{"compound": "amorphous Zr56Ba44 oxide", "method": "r²SCAN+rVV10", "remark": "a learned potential made the glass", "density [g/cm³]": 5.28}
{"compound": "TiCoNiIn", "space_group": "F-43m", "method": "r2SCAN", "unscreened plasma energy of free electrons [eV]": 3.00, "lowest plasmon [eV]": 14.18, "sunlight absorbed by an opaque piece [%]": 49, "daylight through a 10 nm film [%]": 28, "mean interband ε2 from 800 to 2500 nm": 17}
{"compound": "Na6P4Pb3S16", "space_group": "R3m", "method": "r2SCAN", "energy above hull [meV/atom]": 0.0, "cohesive energy [eV/atom]": 3.45, "density [g/cm³]": 3.41, "formation energy with spin-orbit coupling [eV/atom]": -0.815, "lab value": "Na6P4Pb3S16 (β, cubic): density 3.584 g/cm³ (173 K, calculated from X-ray cell)"}
{"compound": "Au2K3P2Rb", "space_group": "Pm", "method": "r²SCAN+SOC", "theoretical band gap [eV]": 1.04}
{"compound": "GdIr3Ni2", "space_group": "P6/mmm", "method": "r2SCAN", "site moments (Gd) [μB]": 7.03, "site moments (Ni) [μB]": -0.05, "site moments (Ir) [μB]": -0.06}
{"compound": "F11NaNiZr2", "space_group": "C2/m", "method": "r²SCAN+U", "magnetic moment [μB/atom]": 0.00}
{"compound": "CoIrSiTi", "space_group": "F-43m", "method": "PBEsol", "remark": "not the ground state", "density of states within about 0.2 eV of the Fermi level [states/eV per atom]": 0.275, "mean Fermi velocity [10⁵ m/s]": 1.840, "spin polarisation near the Fermi level [%]": 8.73, "shear modulus (Hill average) [GPa]": 74.54, "Young's modulus (Hill average) [GPa]": 202.5, "elastic constant C11 [GPa]": 293.4}
{"compound": "HgBiAs", "space_group": "R3m", "method": "r²SCAN+rVV10", "formation energy [eV/atom]": 0.07}